Within HSE06, rhombohedral PtP₂S₆ (R3) is found to have a theoretical minimum direct energy gap of 2.22 eV, a theoretical band gap in the presence of spin-orbit coupling of 2.08 eV and a theoretical minimum direct band gap with spin-orbit coupling of 2.19 eV.
hexagonal GaCoLa₃S₇ (P6₃) was studied in HSE06, where its theoretical minimum direct energy gap equals 2.85 eV.
Within HSE06, tetragonal PdFr₂Br₅ (P4/mmm) is found to have a theoretical minimum direct energy gap of 1.20 eV.
Within HSE06, monoclinic Zr₂O₉As₂ (C2/m) is found to have a theoretical minimum direct energy gap of 6.45 eV and a theoretical band gap in the presence of spin-orbit coupling of 6.36 eV.
rhombohedral Sn₃NaSbTe₅ (R3m) was studied in HSE06, where its theoretical minimum direct energy gap equals 0.30 eV, its theoretical band gap in the presence of spin-orbit coupling equals 0.05 eV and its theoretical minimum direct band gap with spin-orbit coupling equals 0.06 eV.
half-Heusler SnPdHf was studied in HSE06, where its theoretical minimum direct energy gap equals 1.76 eV.
Within HSE06, rhombohedral InAg₂NaBr₆ (R3) is found to have a theoretical minimum direct energy gap of 2.49 eV and a theoretical band gap in the presence of spin-orbit coupling of 2.47 eV.
Within HSEsol, Nowotny–Juza lithium zinc phosphide is found to have a theoretical minimum direct energy gap of 2.57 eV.
Within GW (G₀W₀@r²SCAN), monoclinic HfPdSr₂O₆ (P2₁/c) is found to have a theoretical minimum direct energy gap of 3.20 eV, a quasiparticle weight at the valence band maximum of 0.74, a quasiparticle weight at the conduction band minimum of 0.76, a theoretical band gap in the presence of spin-orbit coupling of 3.16 eV and a theoretical minimum direct band gap with spin-orbit coupling of 3.19 eV.
Within r²SCAN+rVV10, Rh2Te2IBr (Cm) is found to have a theoretical minimum direct energy gap of 0.67 eV and a theoretical band gap in the presence of spin-orbit coupling of 0.53 eV.
C18H30CoN8O10 (P-1) was studied in r²SCAN+rVV10, where its theoretical minimum direct energy gap equals 1.86 eV.
Within HSE06, tetragonal Zr₃GeO₈ (I4̄2m) is found to have a theoretical minimum direct energy gap of 5.94 eV.
Within HSE06, CdWF6 (C2/m) is found to have a theoretical minimum direct energy gap of 2.12 eV.
triclinic C₉H₈CuN₄O₃ (P1̄) was studied in HSE06, where its theoretical minimum direct energy gap equals 3.40 eV.
triclinic CsSc₃In₃NO₂F₂₀ (P1̄) was studied in HSE06, where its theoretical minimum direct energy gap equals 5.48 eV.
monoclinic RhYSr₂O₆ (P2₁/c) was studied in HSE06, where its theoretical minimum direct energy gap equals 1.25 eV.